DFT results

Na2AgRuF8 (space group Cmmm) by DFT-r2SCAN -> c-axis hole effective mass 0.38 mₑ
CaAlB3O7 (space group Cmme) by DD-r2SCANH -> offset of the lowest direct gap above the band gap computed with DD-r²SCANH 0.00 eV
Ti2CS2(0001) (space group P-3m1), slab: large by BEEF-vdW, on RPBE's structures -> H adsorption energy (BEEF-vdW) 0.23 eV
PbMgS2 (space group P3m1), at 2 GPa by DFT-PBEsol -> average volume per atom 26.5 A^3/atom
Co3Ni3Ge2Si4 (space group Pm), at 4 GPa by BEEF-vdW (remark: doubtful: the average over energy may be far from the value at the Fermi level itself, and can even change the other way) -> electronic density of states near the Fermi level (within about 0.4 eV) 0.548 states/eV per atom
CeIr3B2 (space group P6/mmm) by DFT-r2SCAN -> bulk modulus K 259 GPa
La2Pd8P (space group Amm2) by DFT-r2SCAN -> Im ε_inter at ħω = 0.5 eV 56, Im ε_inter at ħω = 0.75 eV 41, Im ε_inter at ħω = 1 eV 33, Im ε_inter at ħω = 1.25 eV 30, Im ε_inter at ħω = 1.5 eV 29, Im ε_inter at ħω = 2 eV 25
Sr2CaAl3 (space group P4/mmm) by SevenNet-0 (machine-learned potential) -> lowest optical-branch frequency at the BZ center (negative for an imaginary mode) 65.54 cm^-1